DFT results

According to DFT-r2SCAN, Tc5RuSb (technetium ruthenium antimonide) (P21/m) has a cell volume V of 208.9 Å³ and a number of atoms in the cell of 14. At the DFT-PBEsol level, intermetallic Pt3Sn4 (C2/m) shows a cell volume V of 294.2 Å³ and a number of formula units Z of 2. At the DFT-r2SCAN level, intermetallic ZrSn2 (Fddd) shows a cell volume V of 547.9 Å³ and a number of atoms in the cell of 24. According to DFT-r2SCAN, Fe64CoSi63 (iron cobalt silicide) (Pm-3m) has a cell volume V (Z = 1) of 1297 Å³ and a volume per atom of 10.13 Å³. According to rigid-ion Morse (force field), MgNiFe4O8 (magnesium nickel iron oxide) (R3m) has a cell volume V (hexagonal axes) of 425.4 Å³ and a number of formula units Z of 3. At the r2SCAN+U level, Cu3CdMnAsO6 (C2) shows a cell volume V of 300.2 Å³ and a number of formula units Z of 2. At the r2SCAN+U level, V12O29(O2) (Pm) shows a cell volume V of 556.4 Å³, a number of formula units Z of 1 and a volume per atom of 12.94 Å³. According to r2SCAN+D3(BJ), AsSeF (P21/m) has a cell volume V (Z = 2) of 129.3 Å³. At the DFT-r2SCAN level, Ca15AgIn31GeO64 (R3m) shows a cell volume V (hexagonal axes) of 4781 Å³, a number of formula units Z of 3 and a volume per atom of 14.23 Å³. According to DFT-r2SCAN, La2TaVO8 (lanthanum tantalum vanadium oxide) (I-4m2) has a cell volume V of 381.3 Å³ and a number of atoms in the cell of 24. According to r2SCAN+D4, MgCd3SeSTe2 (Pm) has a cell volume V of 240.5 Å³, a number of formula units Z of 1 and a volume per atom of 30.06 Å³. According to DFT-PBE, CaPd2As2 (I4/mmm) has a cell volume V of 194.7 Å³ and a number of formula units Z of 2. At the DFT-r2SCAN level, Sr2ZnIrO6 (I4/m) shows a cell volume V of 247.2 Å³ and a number of formula units Z of 2. At the DFT-PBEsol level, SrAgSeCl (P4/nmm) shows a cell volume V (Z = 2) of 187.3 Å³. According to DFT (LDA), Fe2Au3Ni3 (Pmmm) has a cell volume V (8 atoms) of 103.8 Å³ and a volume per atom of 12.98 Å³. According to PET-MAD-S 1.6 (machine-learned potential), Cd5S2SeTe2 (I4mm) has a cell volume V of 512.7 Å³, a number of atoms in the cell of 20 and a volume per atom of 25.64 Å³. At the DFT-PBEsol level, intermetallic IrCo2NiAl4 (P4/mmm) shows a cell volume V (8 atoms) of 95.75 Å³. According to SOGGA, intermetallic CaCoCu2 (R3m) has a cell volume V (hexagonal axes) of 204.6 Å³, a number of formula units Z of 3 and a volume per atom of 17.05 Å³. At the PET-OMat-S (machine-learned potential) level, SnGe5SeTe5 (Cm) shows a cell volume V of 685.8 Å³ and a number of atoms in the cell of 24. At the DFT-HSE06 level, K2RhO2 (potassium rhodium oxide) (Immm) shows a cell volume V (10 atoms) of 166.1 Å³. According to vdW-DF-cx, TiRuRhAl (P4mm) has a cell volume V of 55.75 Å³, a number of atoms in the cell of 4 and a volume per atom of 13.94 Å³. According to HISS, intermetallic Lu2MnCo2 (Immm) (remark: doubtful) has a cell volume V of 207.4 Å³ and a number of atoms in the cell of 10. According to DFT-r2SCAN, Nb4W3Cr (P4/mmm) has a cell volume V of 131.1 Å³ and a number of atoms in the cell of 8. At the r2SCAN+rVV10 level, CdSb2O4 (C2/m) shows a cell volume V of 445.8 Å³ and a number of atoms in the cell of 28. According to HSE06+D3(BJ), ZrPt2Se3Te3 (P3m1) has a cell volume V (Z = 1) of 201.3 Å³. At the RPBE level, Ga4PN3 (P-43m) shows a cell volume V of 113.0 Å³ and a number of formula units Z of 1. At the DFT-r2SCAN level, TlSn2Sb (thallium tin antimonide) (I-42d) shows a cell volume V of 590.1 Å³ and a number of atoms in the cell of 16. According to DFT-r2SCAN, SrMnO2 (strontium manganese oxide) (Cmcm) has a cell volume V (32 atoms) of 445.8 Å³. At the rVV10 level, Hf3VS8 (P-3m1) shows a cell volume V (12 atoms) of 259.0 Å³. At the PBE+U level, intermetallic GdNi2In7 (I4/mmm) shows a cell volume V (20 atoms) of 443.6 Å³. At the SevenNet-l3i5 (machine-learned potential) level, Ni2ZrTiO6 (nickel zirconium titanium oxide) (R3) shows a cell volume V (hexagonal axes) of 331.4 Å³ and a number of formula units Z of 3. According to r2SCAN+SOC, GaAlN2 (P3m1) has a cell volume V of 43.58 Å³ and a number of formula units Z of 1.